DFT results

Ba2RhNbO6 (Fm-3m, #225) / HSE06 / volume of the unit cell (Z = 4): 524.4 Å³
Al2Hf2O7 (C2/m, #12) / r2SCAN / volume of the unit cell: 271.2 Å³ / number of atoms in the cell: 22
ZrTiGe2Si2 (C2, #5) / optB88-vdW / volume of the unit cell (12 atoms): 202.3 Å³
SrCa2Sc6O12 (P-3) / r2SCAN+rVV10 / volume of the unit cell (Z = 1): 251.8 Å³ / volume per atom: 11.99 Å³
VSn2O6 (P42/mnm) / PBEsol (remark: not the ground state) / volume of the unit cell: 204.8 Å³ / number of formula units Z: 2
tellurium (C2, #5) / PBE / volume of the unit cell: 210.1 Å³ / number of atoms in the cell: 6
SrAl3Ga (F222) / PBE / volume of the unit cell: 447.0 Å³ / number of formula units Z: 4
CMn2 (P-3m1, #164) / MS0 / volume of the unit cell (3 atoms): 30.64 Å³
BaTaN3 (Cmcm, #63) / PBEsol / volume of the unit cell: 348.9 Å³ / number of formula units Z: 4
Sm3IrIn5 (P321) / r2SCAN / volume of the unit cell (18 atoms): 453.1 Å³ / volume per atom: 25.17 Å³
AgAuCdGeTe4 (I-4, #82) / PBEsol / volume of the unit cell (16 atoms): 497.0 Å³
Cu2Zn2O3 (C2) / r2SCAN / volume of the unit cell: 178.2 Å³ / number of formula units Z: 2 / volume per atom: 12.73 Å³
Ga8P5As3 (Pm, #6) / revPBE / volume of the unit cell: 362.6 Å³ / number of formula units Z: 1
Cu6S3Se2Te (R3m, #160) / MACE-MPA-0 (machine-learned potential) / volume of the unit cell (hexagonal axes, 36 atoms): 723.9 Å³
α-TiNBr (Pmmn) / PET-MAD-S 1.6+D3(BJ) (machine-learned potential) / volume of the unit cell: 108.9 Å³ / number of formula units Z: 2
ScAu2 (I4/mmm, #139) / r2SCANh / volume of the unit cell (Z = 2): 109.3 Å³
MnCrI5 (I-4) / r2SCAN+U / volume of the unit cell (Z = 2): 501.8 Å³
Mg2Cd2STe3 (Cm, #8) / HSE06 / volume of the unit cell: 505.4 Å³ / number of atoms in the cell: 16 / volume per atom: 31.58 Å³
Rb2LiDyBr6 (P4/mmm, #123) / PET-OMat-S (machine-learned potential) / volume of the unit cell: 347.5 Å³ / number of atoms in the cell: 10
Sn4Hg3PbSe2Te6 (Pm, #6) / PBEsol / volume of the unit cell: 457.7 Å³ / number of atoms in the cell: 16
KCoO2 (P4/nmm, #129) / r2SCAN+U / volume of the unit cell: 114.2 Å³ / number of formula units Z: 2
Sc2Mo4Al3C3 (Cmcm, #63) / r2SCAN / volume of the unit cell: 680.6 Å³ / number of formula units Z: 4
Cd4SSe2Te (Cmmm) / PBEsol / volume of the unit cell: 364.1 Å³ / number of formula units Z: 2
Cd3PbTe4 (P-43m, #215) / r2SCAN / volume of the unit cell (Z = 1): 306.9 Å³